{"compound": "P63/mmc Be(0001) on Imma BaAg2(011)", "method": "r2SCAN+rVV10", "work of separation [J/m²]": 1.76, "shortest distance across [Å]": 2.28, "contact potential [eV]": 3.12}
{"compound": "Ta2Pd3Se8", "space_group": "#55", "system": "tantalum monovacancy", "method": "r2SCAN with HSE06 band edges", "transition level above valence band (+1/0) [eV]": 0.56, "transition level below conduction band (+1/0) [eV]": 0.68, "transition level above valence band (0/-1) [eV]": 0.79, "transition level below conduction band (0/-1) [eV]": 0.44}
{"compound": "double half-Heusler Ti2Ni2InSb", "system": "at 300 kelvin", "method": "r²SCAN", "frequency below which heat is carried (50%) [cm-1]": 68, "frequency below which heat is carried (90%) [cm-1]": 110}
{"compound": "LaTa3O9", "space_group": "#12", "system": "hole carriers", "method": "r2SCAN with spin–orbit coupling", "highest power factor over relaxation time (300 K) [×10¹⁰ W/(m K² s)]": 16, "highest power factor over relaxation time (600 K) [×10¹⁰ W/(m K² s)]": 22, "highest power factor over relaxation time (900 K) [×10¹⁰ W/(m K² s)]": 28}
{"compound": "SrCaO2", "space_group": "#141", "system": "nitrogen incorporated on the oxygen sublattice", "method": "r2SCAN with HSE06 band edges", "zero phonon line (hole capture at charge -1) [eV]": 2.62, "mean phonon energy (hole capture at charge -1) [meV]": 48}
{"compound": "Sc2HfCo5B2", "space_group": "P4/mbm", "method": "r²SCAN", "magnetisation [T]": 0.028, "spin polarisation at Fermi level [%]": 5}
{"compound": "Ni2PaTeO8", "space_group": "Cmmm", "method": "r2SCAN+U", "field gradient Vzz (Ni) [×10²¹ V/m²]": -3.16, "field gradient's asymmetry (Ni)": 0.01, "quadrupole coupling size (Ni) [MHz]": 12.4, "highest NQR line (Ni) [MHz]": 6.19, "field gradient Vzz (Te) [×10²¹ V/m²]": -13.1, "field gradient's asymmetry (Te)": 0.08}
{"compound": "Mg2TeSe", "space_group": "I-42d", "system": "Li on Mg's site", "method": "r2SCAN+rVV10 with HSE06 band edges", "transition level above valence band (0/-1) [eV]": 1.05, "transition level below conduction band (0/-1) [eV]": 2.22}
{"compound": "Cs2NaCrAs2", "space_group": "#72", "method": "r2SCAN with spin–orbit coupling", "orbital moments (spins along b, Cr) [μB]": -0.019, "orbital moments (spins along a, Cr) [μB]": -0.020}
{"compound": "Mg2HgZnS4", "space_group": "#121", "system": "magnesium monovacancy, Δμ at the growth limit of lowest defect ΔHf", "method": "r2SCAN with HSE06 band edges", "remark": "further charges may be stable", "formation energy with Fermi level at valence band top (charge +4) [eV]": -0.12, "formation energy with Fermi level at valence band top (charge +3) [eV]": 0.24, "formation energy with Fermi level at valence band top (charge +2) [eV]": 0.40, "formation energy with Fermi level at valence band top (charge +1) [eV]": 1.58, "formation energy with Fermi level at valence band top (charge 0) [eV]": 2.28, "formation energy with Fermi level at valence band top (charge -1) [eV]": 3.48}
{"compound": "LaCu2GaAl", "space_group": "#119", "method": "r²SCAN", "electrons per atom (filled shells, La 5d)": 2.2, "band centre from the Fermi level (filled shells, La 5d) [eV]": -2.17, "electrons per atom (filled shells, La 4f)": 0.2, "band centre from the Fermi level (filled shells, La 4f) [eV]": -1.64, "electrons per atom (filled shells, Cu 3d)": 9.7, "band centre from the Fermi level (filled shells, Cu 3d) [eV]": -3.29}
{"compound": "MnAl2Sb2(PO4)6", "space_group": "#14", "method": "HSE", "calculated least direct gap [eV]": 4.20, "calculated band gap with spin-orbit coupling [eV]": 4.21}
{"compound": "PTeO5", "space_group": "#62", "method": "r²SCAN", "reflectance (450 nm) [%]": 8, "reflectance (550 nm) [%]": 15, "reflectance (633 nm) [%]": 33, "reflectance (650 nm) [%]": 33}
{"compound": "InSiTe3", "space_group": "P-31m", "system": "-2.4% uniaxial strain along [1-100]", "method": "MACE-MPA-0+D3(BJ) (machine-learned potential)", "remark": "without LO-TO splitting", "highest zone-center phonon [cm-1]": 493}
{"compound": "Sr3Pt8Ga", "space_group": "#160", "method": "r²SCAN", "unscreened plasma energy of free electrons [eV]": 3.62, "least unscreened plasma energy over polarisations [eV]": 3.37, "sunlight absorbed by an opaque piece [%]": 43, "daylight through a 10 nm film [%]": 22, "width of hyperbolic range [eV]": 0.00, "mean interband ε2 from 800 to 2500 nm": 31}
{"compound": "Eu3WO6(BO3)", "space_group": "#173", "method": "r²SCAN", "bulk over shear modulus": 1.66, "longitudinal sound speed [km/s]": 4.57, "transverse sound speed [km/s]": 2.64, "mean sound speed [km/s]": 2.93, "Debye temperature [K]": 379, "minimum lattice thermal conductivity [W/(m K)]": 1.0}
{"compound": "platinum(II) sulfate", "space_group": "#82", "method": "r²SCAN", "electron effective mass [m_e]": 3.63}
{"compound": "Cd6HgS7", "space_group": "#160", "method": "SG4", "remark": "doubtful: it includes the strain energy of another functional's geometry", "formation energy [eV/atom]": -0.5}
{"compound": "Co3BSn", "space_group": "Pm-3m", "system": "+0.75% shear strain between [001] and [110]", "method": "r²SCAN", "mean distance to the nearest neighbour [Å]": 2.073, "shortest distance from B to its first shell of neighbours [Å]": 1.915, "longest distance from B to its first shell of neighbours [Å]": 1.915}
{"compound": "YCoNiB2", "space_group": "I-4m2", "method": "WC", "formation energy [eV/atom]": -0.6}
{"compound": "FeCo2", "space_group": "#12", "system": "(001) surface, slab thickness = 4.0 Å", "method": "HSE", "magnetic moment [μB/atom]": 2.3}
{"compound": "potassium aluminum molybdate", "space_group": "#164", "method": "r²SCAN", "electrons per atom (filled shells, O 2p)": 4.8, "band centre from the valence band top (filled shells, O 2p) [eV]": -2.07}
{"compound": "amorphous Si40N35H25 at 2.355 g/cm³", "method": "r2SCAN+rVV10", "remark": "a learned potential made the glass", "electronic dielectric constant": 4.73, "static dielectric constant": 8.03}
{"compound": "BaIn11Sn", "space_group": "#12", "method": "r²SCAN", "states at the Fermi level per eV per atom of its element (Ba 5d)": 0.45, "states at the Fermi level per eV per atom of its element (In 5s)": 0.14, "states at the Fermi level per eV per atom of its element (In 5p)": 0.32, "states at the Fermi level per eV per atom of its element (Sn 5s)": 0.088, "states at the Fermi level per eV per atom of its element (Sn 5p)": 0.52}
{"compound": "Mg2Au4GaSn", "space_group": "R-3m", "method": "r²SCAN", "remark": "elastically unstable", "density [g/cm³]": 11.6}
{"compound": "Cs3Ca2PaO6", "space_group": "#12", "method": "r²SCAN", "energy above hull [meV/atom]": 0.0, "cohesive energy [eV/atom]": 5.25, "density [g/cm³]": 5.87, "formation energy with spin-orbit coupling [eV/atom]": -2.789}
{"compound": "Fm-3m Co(100) on F-43m GaP(100)", "method": "r2SCAN+rVV10 with HSE06 band edges", "remark": "this method failed a lab check: a barrier's change between two metals on one substrate", "electron barrier [eV]": 1.69, "hole barrier [eV]": 0.52}
{"compound": "Cs2MgTe2", "space_group": "#115", "method": "r2SCAN+rVV10", "density [g/cm³]": 4.45, "energy above competing phases [meV/atom]": 144, "cohesive energy [eV/atom]": 2.82}
{"compound": "Zr4CO", "space_group": "#10", "method": "r²SCAN", "plasma frequency [eV]": 2.98, "rms Fermi velocity [×10⁵ m/s]": 2.86, "resistivity times mean free path [×10⁻¹⁶ Ω m²]": 17.5, "lowest plasma frequency [eV]": 2.49, "highest plasma frequency [eV]": 3.23, "resistivity times mean free path along best axis [×10⁻¹⁶ Ω m²]": 15.1}
{"compound": "VFeB", "space_group": "#51", "method": "r²SCAN", "states at the Fermi level per eV per atom of its element (V 3d)": 0.86, "states at the Fermi level per eV per atom of its element (Fe 3d)": 0.65, "states at the Fermi level per eV per atom of its element (B 2p)": 0.091}
{"compound": "EuY3V4O16", "space_group": "#21", "method": "r²SCAN", "nearest neighbours (V–O) [Å]": 1.71, "nearest neighbours (Y–O) [Å]": 2.30, "nearest neighbours (Eu–O) [Å]": 2.35}
{"compound": "MgBi2", "space_group": "#63", "method": "r2SCAN+rVV10", "plasma frequency [eV]": 7.19, "rms Fermi velocity [×10⁵ m/s]": 10.7, "resistivity times mean free path [×10⁻¹⁶ Ω m²]": 11.3, "lowest plasma frequency [eV]": 5.14, "highest plasma frequency [eV]": 8.37, "resistivity times mean free path along best axis [×10⁻¹⁶ Ω m²]": 8.98}